Q: What does PBEsol+DMFT give for ScPdIn2 (Cmcm)?
A: The electronic heat capacity coefficient γ is 4.072 mJ/(mol K²).

Task: estimate the PBEsol+DMFT result for MoSiO2 (P3m1).
Answer: electronic heat capacity coefficient γ 3.364 mJ/(mol K²)

Task: estimate the PBEsol+DMFT result for CrSi (P213).
Answer: electronic heat capacity coefficient γ 9.358 mJ/(mol K²)

Q: What does PBEsol+DMFT give for body-centered cubic Rh?
A: The electronic heat capacity coefficient γ is 10.77 mJ/(mol K²).
Measurements on Rh (Fm-3m) find a Sommerfeld coefficient of 4.9 mJ/(mol K²) (from 1.2 to 2.0 K data).